First-principles data

DFT-PBE run on Nb9Ru7 (Pm-3m) finished: magnetic moment per formula unit = 0.00 μB
optPBE-vdW run on PrLiIn5 (P4/mmm) (remark: another spin order may be lower) finished: total magnetic moment = 2.42 μB per formula unit
DFT-r2SCAN run on LuYSc₂O₆ (Pmn2₁, #31) finished: total spin moment = 0.00 μB/formula unit
DFT-r2SCAN run on LuMn₂B₆ (Immm, #71) (remark: other calculations of this phase find no net moment) finished: total magnetic moment per formula unit = 3.17 μB